r²SCAN gives Mn2Pd5Sb [Pbam] an electrons per atom (filled shells, Sb 5p) of 3.5 and a band centre from the Fermi level (filled shells, Sb 5p) of -4.77 eV.

r²SCAN predicts that Ca2Ga2O5 [Ima2] has an electrons per atom (filled shells, Ga 4s) of 0.5, a band centre from the valence band top (filled shells, Ga 4s) of -6.07 eV, an electrons per atom (filled shells, Ga 4p) of 0.8, a band centre from the valence band top (filled shells, Ga 4p) of -3.72 eV, an electrons per atom (filled shells, O 2p) of 5.1 and a band centre from the valence band top (filled shells, O 2p) of -2.28 eV.

r2SCAN+U gives yttrium silver nickel oxide (YAg<sub>3</sub>Ni<sub>4</sub>O<sub>12</sub>) [No. 204] an electrons per atom (filled shells, O 2p) of 4.9 and a band centre from the Fermi level (filled shells, O 2p) of -3.39 eV.

r²SCAN gives the La-Mg-Ir-Au compound La<sub>3</sub>Mg<sub>3</sub>Ir<sub>2</sub>Au [No. 189] an electrons per atom (filled shells, Au 5d) of 9.7 and a band centre from the Fermi level (filled shells, Au 5d) of -5.24 eV.

r²SCAN gives Fe2Co2Ni5 [C2/m] an electrons per atom (filled shells, Fe 3d) of 6.6, a band centre from the Fermi level (filled shells, Fe 3d) of -3.37 eV, an electrons per atom (filled shells, Co 3d) of 7.8, a band centre from the Fermi level (filled shells, Co 3d) of -2.81 eV, an electrons per atom (filled shells, Ni 3d) of 8.8 and a band centre from the Fermi level (filled shells, Ni 3d) of -2.43 eV.

r2SCAN+rVV10 predicts that C<sub>12</sub>H<sub>16</sub>CaK<sub>2</sub>N<sub>12</sub>O<sub>16</sub> [No. 12] has an electrons per atom (filled shells, N 2p) of 4.0, a band centre from the valence band top (filled shells, N 2p) of -4.77 eV, an electrons per atom (filled shells, H 1s) of 0.4 and a band centre from the valence band top (filled shells, H 1s) of -7.09 eV.

r²SCAN gives Ti3Ta2Ge3 [P63/mcm] an electrons per atom (filled shells, Ge 4p) of 3.1 and a band centre from the Fermi level (filled shells, Ge 4p) of -3.61 eV.

r2SCAN+U predicts that calcium cobalt oxide (Ca<sub>3</sub>CoO<sub>6</sub>) [No. 5] has an electrons per atom (filled shells, Co 3d) of 6.8, a band centre from the valence band top (filled shells, Co 3d) of -4.59 eV, an electrons per atom (filled shells, O 2p) of 5.0 and a band centre from the valence band top (filled shells, O 2p) of -2.09 eV.

r2SCAN+rVV10 predicts that Cs2NaCaBr5 [Cmc21] has an electrons per atom (filled shells, Cs 5p) of 6.0, a band centre from the valence band top (filled shells, Cs 5p) of -6.37 eV, an electrons per atom (filled shells, Br 4p) of 5.8 and a band centre from the valence band top (filled shells, Br 4p) of -0.96 eV.

r2SCAN+rVV10 gives thallium bismuth chloride (TlBi<sub>2</sub>Cl<sub>7</sub>) [No. 2] an electrons per atom (filled shells, Tl 6s) of 2.0, a band centre from the valence band top (filled shells, Tl 6s) of -2.53 eV, an electrons per atom (filled shells, Tl 6p) of 0.7, an electrons per atom (filled shells, Bi 6s) of 2.0, a band centre from the valence band top (filled shells, Bi 6s) of -8.91 eV and an electrons per atom (filled shells, Bi 6p) of 1.8.

r²SCAN predicts that Cu<sub>2</sub>Al<sub>2</sub>TeS<sub>3</sub> [No. 5] has an electrons per atom (filled shells, Cu 3d) of 9.8, a band centre from the valence band top (filled shells, Cu 3d) of -1.68 eV, an electrons per atom (filled shells, Al 3p) of 1.7, an electrons per atom (filled shells, Te 5s) of 1.7, a band centre from the valence band top (filled shells, Te 5s) of -11.52 eV and an electrons per atom (filled shells, Te 5p) of 4.6.

r2SCAN+rVV10 gives AcAgSeS [R-3m] an electrons per atom (filled shells, Ag 4d) of 9.9, a band centre from the valence band top (filled shells, Ag 4d) of -3.14 eV, an electrons per atom (filled shells, Ac 6d) of 1.8, an electrons per atom (filled shells, Ac 5f) of 0.5, a band centre from the valence band top (filled shells, Ac 5f) of -1.97 eV and an electrons per atom (filled shells, Se 4p) of 4.8.

r²SCAN gives nickel niobium sulfide (Ni<sub>2</sub>Nb<sub>9</sub>S<sub>6</sub>) [No. 189] an electrons per atom (filled shells, Ni 3d) of 8.7, a band centre from the Fermi level (filled shells, Ni 3d) of -2.64 eV, an electrons per atom (filled shells, Nb 4d) of 4.2, a band centre from the Fermi level (filled shells, Nb 4d) of -2.70 eV, an electrons per atom (filled shells, S 3p) of 4.4 and a band centre from the Fermi level (filled shells, S 3p) of -4.88 eV.

r2SCAN+rVV10 predicts that K<sub>3</sub>Ce<sub>3</sub>GeS<sub>8</sub> [No. 166] has an electrons per atom (filled shells, K 3p) of 6.0, a band centre from the Fermi level (filled shells, K 3p) of -13.83 eV, an electrons per atom (filled shells, Ce 5d) of 2.0, an electrons per atom (filled shells, Ce 4f) of 1.0, a band centre from the Fermi level (filled shells, Ce 4f) of -1.17 eV and an electrons per atom (filled shells, Ge 4s) of 1.9.

r²SCAN gives BiCuOTe [No. 129] an electrons per atom (filled shells, Bi 6s) of 1.8, a band centre from the valence band top (filled shells, Bi 6s) of -10.91 eV, an electrons per atom (filled shells, Bi 6p) of 1.6, a band centre from the valence band top (filled shells, Bi 6p) of -5.31 eV, an electrons per atom (filled shells, Cu 3d) of 9.8 and a band centre from the valence band top (filled shells, Cu 3d) of -2.58 eV.

r2SCAN+U gives barium cobalt ruthenium oxide (Ba<sub>2</sub>CoRuO<sub>6</sub>) [No. 139] an electrons per atom (filled shells, Ba 5p) of 5.9, a band centre from the Fermi level (filled shells, Ba 5p) of -10.81 eV, an electrons per atom (filled shells, Co 3d) of 7.0, a band centre from the Fermi level (filled shells, Co 3d) of -3.79 eV, an electrons per atom (filled shells, Ru 4d) of 5.6 and a band centre from the Fermi level (filled shells, Ru 4d) of -4.52 eV.